DFT results

With HSE06+SOC, we obtain for GaAs1−xSbx (x = 0.5)/AlAs, (001) orientation, at the in-plane lattice constant of In0.045Ga0.955As a conduction band lineup (second layer measured from the first layer) of -0.116 eV, a valence band lineup (first layer measured from the second layer) of 1.24 eV, a calculated band gap of the first layer of 0.863 eV and a calculated band gap of the second layer of 1.98 eV.
With a dielectric-dependent hybrid+SOC, we obtain for NaTaO3/LaxBi1−xAlO3 (x = 0.5), (001) orientation, at the in-plane lattice constant of La0.5Bi0.5AlO3 (remark: this method failed a lab check: barrier for electrons) a conduction band lineup (second layer measured from the first layer) of 0.241 eV.
With HSE06+SOC, we obtain for GaSb/InAs, (001) orientation, at the in-plane lattice constant of Al0.5Ga0.5Sb a conduction band lineup (second layer measured from the first layer) of -0.850 eV, a valence band lineup (first layer measured from the second layer) of 0.538 eV, a calculated band gap of the first layer of 0.533 eV and a calculated band gap of the second layer of 0.221 eV. Experimentally, the interface of GaSb with InAs has a conduction band offset of 0.92 eV (in size) and a valence band offset of 0.51 eV (GaSb's edge is the higher, (001) face).
With HSE06+SOC, we obtain for AlAs1−xPx (x = 0.625)/GaAs1−xPx (x = 0.4375), (001) orientation, at the in-plane lattice constant of GaAs a conduction band lineup (second layer measured from the first layer) of 0.425 eV, a valence band lineup (first layer measured from the second layer) of -0.649 eV, a calculated band gap of the first layer of 1.895 eV and a calculated band gap of the second layer of 1.672 eV.
With a dielectric-dependent hybrid+SOC, we obtain for KxAg1−xNbO3 (x = 0.5)/KNbO3, (001) orientation, at the in-plane lattice constant of KTa0.5Sb0.5O3 (remark: this method failed a lab check: barrier for electrons) a conduction band lineup (second layer measured from the first layer) of -0.0595 eV.
Calculations on InP/CdS1−xSex (x = 0.1875), (110) orientation, at the in-plane lattice constant of InP with HSE06+SOC (remark: this method failed a lab check: barrier for electrons) yield a conduction band lineup (second layer measured from the first layer) of -0.208 eV.
Calculations on SrxPb1−xZrO3 (x = 0.5)/La0.5Bi0.5Sc0.25Lu0.75O3, (001) orientation, at the in-plane lattice constant of PbHfO3 with a dielectric-dependent hybrid+SOC (remark: this method failed a lab check: barrier for electrons) yield a conduction band lineup (second layer measured from the first layer) of -0.522 eV.
With HSE06+SOC, we obtain for Zn0.0625Cd0.9375S0.6875Se0.3125/Cd0.1875Mg0.8125Se on InP(001) a conduction band lineup (second layer measured from the first layer) of 0.889 eV, a valence band lineup (first layer measured from the second layer) of 0.294 eV, a calculated band gap of the first layer of 1.829 eV and a calculated band gap of the second layer of 3.011 eV.